DFT results

[r2SCAN meta-GGA] TiVW [#74]: real permittivity ε′ at 633 nm = -0.41, imaginary part of the dielectric function at 633 nm = 35
[r²SCAN+rVV10 shifted to the HSE06 gap] K₂AgCeCl₈ [#2]: refractive index at 589 nm at 32° to the c axis = 1.66, refractive index at 589 nm in a direction 35° from the a axis = 2.05, index of refraction at 589 nm along a principal axis tilted 49° from b = 2.29
[DFT (PBEsol)] MgBeSn2P4 [I-4] (remark: doubtful): ε_s = 13.1
[r²SCAN+rVV10] C16H24Cl4CuN2 [C2]: band gap pressure coefficient = -30.4 meV/GPa, computed dE_g/d ln V = 0.32 eV, computed V(∂E_g^dir/∂V) = 1.38 eV, bulk modulus of elasticity = 10.5 GPa